First-principles data

Formula; Symmetry; Case; Method; Remark; Result
F3LiRb; P21/c, no. 14; -; DFT-r2SCAN; -; "nearest-neighbour F–F distance 1.67 Å; nearest-neighbour Li–F distance 1.85 Å; nearest-neighbour Rb–F distance 2.78 Å"
Mg4N12P6Se; I-43m, no. 217; -; DFT-r2SCAN; -; "root-mean-square displacement of Mg along one axis at 0 K 0.052 Å; root-mean-square displacement of P along one axis at 0 K 0.037 Å; root-mean-square displacement of N along one axis at 0 K 0.051 Å; root-mean-square displacement of Se along one axis at 0 K 0.042 Å"
Te5Zr; Cmcm, no. 63; -; r²SCAN+rVV10; -; "average volume of zirconium atoms by Bader partitioning 14.6 Å3; average volume of tellurium atoms by Bader partitioning 37.2 Å3"
MgRuO4; Pnc2; (011) surface, ending in O over Ru; DFT-r2SCAN; -; workfunction 6.37 eV
Au4Ti; I4/m, no. 87; (001) biaxial strain, ε_∥ = +2%, ε_⊥ = 0; DFT-PBEsol; doubtful: the average over energy may be far from the value at the Fermi level itself, and can even change the other way; N(E) within ~0.2 eV of E_F 0.665 states/eV per atom
Be2Se3Zn; Cc, no. 9; -; DFT-r2SCAN; signs depend on the cell's orientation; "ionic part of the EO coefficient r33 0.48 pm/V; ionic part of the EO coefficient r21 0.27 pm/V; ionic part of the EO coefficient r62 0.32 pm/V; ionic part of the EO coefficient r11 -0.36 pm/V; ionic part of the EO coefficient r51 -0.19 pm/V; ionic part of the EO coefficient r23 -0.22 pm/V"
Cl6Fr2Mo; Fm-3m, no. 225; neutral missing francium atom (VFr), periodic cell with 36 atoms; MS0; -; "DOS spin polarization near E_F 100 %; total spin moment m_s of the cell 6.997 Bohr magnetons; largest on-site spin moment 1.488 Bohr magnetons"
Mn2TiSb; Fm-3m; -; DFT-r2SCAN; -; "3d-projected electron count per Mn site in the occupied bands 5.8; centre of gravity of the occupied Mn 3d states with respect to the Fermi energy -2.69 eV; 3d-projected electron count per Ti site in the occupied bands 3.1; centre of gravity of the occupied Ti 3d states with respect to the Fermi energy -1.76 eV; 5s-projected electron count per Sb site in the occupied bands 1.5; centre of gravity of the occupied Sb 5s states with respect to the Fermi energy -11.20 eV"
Al3Ge2La3Pd; P-62m, no. 189; -; DFT-r2SCAN; -; "N_5d(E_F) of La in states/(eV·La atom) 0.65; N_4f(E_F) of La in states/(eV·La atom) 0.072; N_4d(E_F) of Pd in states/(eV·Pd atom) 0.31; N_3p(E_F) of Al in states/(eV·Al atom) 0.30; N_4s(E_F) of Ge in states/(eV·Ge atom) 0.029; N_4p(E_F) of Ge in states/(eV·Ge atom) 0.16"
Rb2Ca2BiP; P4mm; -; DFT-HSE06; -; "calculated E_g^dir 1.71 eV; calculated E_gap with SO coupling 1.23 eV; calculated smallest direct gap including spin–orbit coupling (SOC) 1.24 eV"
Ni3C; P6322; (11-20) surface, 4.5 Å film; DFT-r2SCAN; -; workfunction 4.68 eV
BHo4S3; R-3m, no. 166; -; DFT-r2SCAN; 4f levels left out; calculated bandgap 0.00 eV
Mn5Fe5Ga2; C2/m; -; DFT-r2SCAN; -; site-projected magnetic moment of Ga -0.13 Bohr magnetons
Ir3Si2; P-3m1; -2% biaxial strain in the (0001) plane; DFT-r2SCAN; -; "N(E) within ~0.2 eV of E_F 0.195 states/eV per atom; strain energy per atom 12.87 meV per atom; average in-plane stress (tensile positive) -7.062 GPa"
ScSn3; P63/mmc, no. 194; -; DFT-HSE06; doubtful: it includes the strain energy of another functional's geometry; formation enthalpy -0.23 eV per atom
NbRu5CoAl5; I-4m2; at 6 GPa; DFT-r2SCAN; -; volume change -2.523 %
NbS6Sn2; -; neutral sulfur antisite on the tin site (SSn) in a sheet, 27-atom cell, μ_i = μ_i(pure element); vdW-DF3-opt1; doubtful: it includes the strain energy of another functional's geometry; formation energy E_f 2.13 eV
InMg2Pd4Y; R-3m, no. 166; -; DFT-r2SCAN; -; "G 28.9 GPa; Young modulus 79.6 GPa; negative ratio of transverse to axial strain 0.38; density ρ 7.95 g/cm3; bulk modulus 107 GPa; universal anisotropy 1.9"
CuPRb2; Cmcm, no. 63; -; r²SCAN+rVV10; -; "E above hull 0.0 meV per atom; E_coh 2.73 eV per atom; density ρ 3.88 g/cm3"
BaCaTe3Zn; Cmcm, no. 63; p-type transport; r²SCAN + SOC; -; "thermopower at 900 K for a doping level of 1e+18 cm⁻³ 626 μV/K; thermopower at 900 K for a doping level of 1e+19 cm⁻³ 430 μV/K; thermopower at 900 K for a doping level of 1e+20 cm⁻³ 242 μV/K; thermopower at 900 K for a doping level of 1e+21 cm⁻³ 88 μV/K"
BaPd2Sb2; I4/mmm, no. 139; -; MS2; doubtful: it includes the strain energy of another functional's geometry; formation enthalpy -0.84 eV per atom
Ge2RhTi2; P4/mbm, no. 127; -; DFT-r2SCAN; -; "4p-projected electron count per Ge site in the occupied bands 3.0; centre of gravity of the occupied Ge 4p states with respect to the Fermi energy -3.97 eV"
FMnO4S; P-1, no. 2; -; r²SCAN+U; -; "elastic constant C24 -1.3 GPa; elastic constant C25 -13.2 GPa; elastic constant C26 2.3 GPa; elastic constant C34 16.6 GPa; elastic constant C35 5.4 GPa; elastic constant C36 5.1 GPa"
AgGa3Sc2; Pmm2, no. 25; at a pressure of 12 GPa; DFT-r2SCAN; doubtful: two programs disagree under PBEsol; longest Ga bond length in the first coordination shell 2.490 Å